{"formula": "tetragonal intermetallic Ba2Zn3InAl4", "sg": "P-4m2", "xc": "r²SCAN", "spectral reflectance R(λ) at 450 nm [%]": 58, "spectral reflectance R(λ) at 550 nm [%]": 55, "spectral reflectance R(λ) at 633 nm [%]": 57, "spectral reflectance R(λ) at 650 nm [%]": 56}
{"formula": "rhombohedral ZrTaC2 (zirconium tantalum carbide)", "sg": "R-3m", "xc": "r²SCAN", "spectral reflectance R(λ) at 450 nm [%]": 33, "spectral reflectance R(λ) at 550 nm [%]": 25, "spectral reflectance R(λ) at 633 nm [%]": 27, "spectral reflectance R(λ) at 650 nm [%]": 30}
{"formula": "cubic EuC10 (europium carbide)", "sg": "Im-3", "xc": "r²SCAN", "spectral reflectance R(λ) at 450 nm [%]": 38, "spectral reflectance R(λ) at 550 nm [%]": 45, "spectral reflectance R(λ) at 633 nm [%]": 48, "spectral reflectance R(λ) at 650 nm [%]": 49}
{"formula": "tetragonal intermetallic Ba2Pd4AgBi3", "sg": "P-4m2", "xc": "r2SCAN+rVV10", "spectral reflectance R(λ) at 450 nm [%]": 35, "spectral reflectance R(λ) at 550 nm [%]": 45, "spectral reflectance R(λ) at 633 nm [%]": 49, "spectral reflectance R(λ) at 650 nm [%]": 49}
{"formula": "NbS", "sg": "Pnma", "xc": "r²SCAN", "spectral reflectance R(λ) at 450 nm [%]": 53, "spectral reflectance R(λ) at 550 nm [%]": 49, "spectral reflectance R(λ) at 633 nm [%]": 52, "spectral reflectance R(λ) at 650 nm [%]": 52}
{"formula": "FeCoAlSi", "sg": "F-43m", "xc": "r²SCAN", "spectral reflectance R(λ) at 450 nm [%]": 42, "spectral reflectance R(λ) at 550 nm [%]": 48, "spectral reflectance R(λ) at 633 nm [%]": 49, "spectral reflectance R(λ) at 650 nm [%]": 48}
{"formula": "orthorhombic intermetallic Mg3Pd5", "sg": "Pbam", "xc": "r²SCAN", "spectral reflectance R(λ) at 450 nm [%]": 57, "spectral reflectance R(λ) at 550 nm [%]": 60, "spectral reflectance R(λ) at 633 nm [%]": 62, "spectral reflectance R(λ) at 650 nm [%]": 63}
{"formula": "V2Os3Si2", "sg": "R3m", "xc": "r²SCAN", "spectral reflectance R(λ) at 450 nm [%]": 58, "spectral reflectance R(λ) at 550 nm [%]": 57, "spectral reflectance R(λ) at 633 nm [%]": 55, "spectral reflectance R(λ) at 650 nm [%]": 55}
{"formula": "monoclinic AuAlSe2 (gold aluminum selenide)", "sg": "P21/m", "xc": "r2SCAN+rVV10", "spectral reflectance R(λ) at 450 nm [%]": 21, "spectral reflectance R(λ) at 550 nm [%]": 19, "spectral reflectance R(λ) at 633 nm [%]": 20, "spectral reflectance R(λ) at 650 nm [%]": 20}
{"formula": "orthorhombic intermetallic TaVCr", "sg": "Imma", "xc": "r²SCAN", "spectral reflectance R(λ) at 450 nm [%]": 64, "spectral reflectance R(λ) at 550 nm [%]": 63, "spectral reflectance R(λ) at 633 nm [%]": 63, "spectral reflectance R(λ) at 650 nm [%]": 64}
{"formula": "triclinic intermetallic Ta4RuRh5", "sg": "P-1", "xc": "r²SCAN", "spectral reflectance R(λ) at 450 nm [%]": 56, "spectral reflectance R(λ) at 550 nm [%]": 57, "spectral reflectance R(λ) at 633 nm [%]": 57, "spectral reflectance R(λ) at 650 nm [%]": 57}
{"formula": "tetragonal intermetallic Ti2MnIr", "sg": "P4/mmm", "xc": "r²SCAN", "spectral reflectance R(λ) at 450 nm [%]": 58, "spectral reflectance R(λ) at 550 nm [%]": 60, "spectral reflectance R(λ) at 633 nm [%]": 58, "spectral reflectance R(λ) at 650 nm [%]": 58}
{"formula": "Ta2PdSe4S2", "sg": "C2/m", "xc": "r2SCAN+rVV10", "spectral reflectance R(λ) at 450 nm [%]": 37, "spectral reflectance R(λ) at 550 nm [%]": 36, "spectral reflectance R(λ) at 633 nm [%]": 35, "spectral reflectance R(λ) at 650 nm [%]": 35}
{"formula": "hexagonal intermetallic Mg3Al5", "sg": "P63/mmc", "xc": "r²SCAN", "spectral reflectance R(λ) at 450 nm [%]": 84, "spectral reflectance R(λ) at 550 nm [%]": 83, "spectral reflectance R(λ) at 633 nm [%]": 85, "spectral reflectance R(λ) at 650 nm [%]": 85}
{"formula": "trigonal intermetallic Pt4Cu3Al2", "sg": "P-3m1", "xc": "r²SCAN", "spectral reflectance R(λ) at 450 nm [%]": 51, "spectral reflectance R(λ) at 550 nm [%]": 57, "spectral reflectance R(λ) at 633 nm [%]": 64, "spectral reflectance R(λ) at 650 nm [%]": 65}
{"formula": "tetragonal SmRu2Si2 (samarium ruthenium silicide)", "sg": "I4/mmm", "xc": "r²SCAN", "spectral reflectance R(λ) at 450 nm [%]": 37, "spectral reflectance R(λ) at 550 nm [%]": 47, "spectral reflectance R(λ) at 633 nm [%]": 48, "spectral reflectance R(λ) at 650 nm [%]": 47}